Simulation summary

formula & symmetry & system & method & remark & result \\
\hline
orthorhombic Cu$_{2}$CdSnSe$_{2}$S$_{2}$ & Fmm2, No. 42 & antimony atom occupying a tin lattice site (Sb$_{\mathrm{Sn}}$) & r2SCAN with HSE06 band edges & - & transition level above valence band (+1/0) 0.65 eV; transition level below conduction band (+1/0) 0.21 eV \\
zinc-blende gallium phosphide & F-43m, No. 216 & phosphorus self-interstitial (P$_{\mathrm{i}}$) & r2SCAN with HSE06 band edges & - & transition level above valence band (+3/+2) 0.03 eV; transition level below conduction band (+3/+2) 2.24 eV; transition level above valence band (+2/+1) 0.09 eV; transition level below conduction band (+2/+1) 2.18 eV; transition level above valence band (+1/0) 0.66 eV; transition level below conduction band (+1/0) 1.61 eV \\
monoclinic hafnium oxide & P2$_{1}$/c, No. 14 & tungsten atom occupying a hafnium lattice site (W$_{\mathrm{Hf}}$) & HSE06 hybrid DFT & - & transition level above valence band (+2/+1) 2.79 eV; transition level below conduction band (+2/+1) 2.90 eV; transition level above valence band (+1/0) 3.46 eV; transition level below conduction band (+1/0) 2.22 eV; transition level above valence band (0/-1) 4.91 eV; transition level below conduction band (0/-1) 0.78 eV \\
zinc-blende ZnS & F-43m, No. 216 & sodium–silver defect pair (Na$_{\mathrm{Zn}}$–Ag$_{\mathrm{Zn}}$) & r2SCAN meta-GGA & - & transition level above valence band (0/-1) 0.23 eV; transition level above valence band (-1/-2) 0.97 eV \\
monoclinic SrCa$_{4}$O$_{5}$ & C2/m, No. 12 & calcium monovacancy (V$_{\mathrm{Ca}}$), 4i position, fractional coordinates 0.4, 0, 0.6 & r2SCAN with HSE06 band edges & - & transition level above valence band (-1/-2) 1.47 eV; transition level below conduction band (-1/-2) 3.70 eV \\
trigonal Ca$_{3}$Cu$_{2}$Zn$_{2}$As$_{4}$ & P-3m1, No. 164 & dysprosium atom occupying a calcium lattice site (Dy$_{\mathrm{Ca}}$), Wyckoff site 1a, x = 0, y = 0, z = 0 & r2SCAN with HSE06 band edges & 4f levels left out & transition level above valence band (+1/0) 0.61 eV; transition level below conduction band (+1/0) 0.06 eV \\
AgCuHgGeS4 & I-4 & Mg on Cu's site & HSE06 hybrid DFT & - & transition level above valence band (+1/0) 1.04 eV; transition level below conduction band (+1/0) 0.00 eV \\
cubic Na$_{2}$PtH$_{6}$ & Fm-3m, No. 225 & platinum self-interstitial (Pt$_{\mathrm{i}}$) & HSE06 hybrid DFT & - & transition level above valence band (0/-1) 4.19 eV; transition level below conduction band (0/-1) 0.41 eV \\
hexagonal Ba$_{3}$(BO$_{3}$)P & P6$_{3}$/mmc, No. 194 & beryllium atom occupying a boron lattice site (Be$_{\mathrm{B}}$) & r2SCAN with HSE06 band edges & - & transition level above valence band (0/-1) 0.05 eV; transition level below conduction band (0/-1) 2.22 eV \\
stannite copper zinc germanium sulfide & - & aluminum atom occupying a germanium lattice site (Al$_{\mathrm{Ge}}$) & r2SCAN with HSE06 band edges & - & transition level above valence band (0/-1) 0.09 eV; transition level below conduction band (0/-1) 1.55 eV \\
monoclinic Ca$_{5}$SeS$_{4}$ & C2/m, No. 12 & fluorine atom occupying a selenium lattice site (F$_{\mathrm{Se}}$) & r2SCAN with HSE06 band edges & - & transition level above valence band (+1/0) 3.18 eV; transition level below conduction band (+1/0) 0.05 eV \\
orthorhombic silver tungstate (Ag$_{2}$WO$_{4}$) & Pnnm, No. 58 & silver monovacancy (V$_{\mathrm{Ag}}$), 4e site (0, 0, 0.28) & r2SCAN with HSE06 band edges & further charges may be stable & transition level above valence band (0/-1) 0.48 eV; transition level below conduction band (0/-1) 2.42 eV \\
Pb5ZrTi4O15 & Cmm2 & Tl on Pb's site, site 2a at 0 0 0 & r2SCAN with HSE06 band edges & further charges may be stable & transition level above valence band (+1/-1) 0.56 eV; transition level below conduction band (+1/-1) 2.64 eV \\
monoclinic BiInS$_{3}$ & P2$_{1}$/m, No. 11 & magnesium atom occupying an indium lattice site (Mg$_{\mathrm{In}}$) & DD-RSH-CAM & - & transition level above valence band (+1/-1) 0.55 eV; transition level below conduction band (+1/-1) 1.53 eV \\
2H-tungsten diselenide & P6$_{3}$/mmc, No. 194 & germanium atom occupying a selenium lattice site (Ge$_{\mathrm{Se}}$) & HSE06 hybrid DFT & - & transition level above valence band (0/-1) 0.59 eV; transition level below conduction band (0/-1) 0.93 eV; transition level above valence band (-1/-2) 1.23 eV; transition level below conduction band (-1/-2) 0.29 eV \\
hexagonal SrSnSi$_{3}$O$_{9}$ & P-6c2, No. 188 & antimony atom occupying a tin lattice site (Sb$_{\mathrm{Sn}}$) & r2SCAN with HSE06 band edges & - & transition level above valence band (+1/-1) 4.23 eV; transition level below conduction band (+1/-1) 1.50 eV \\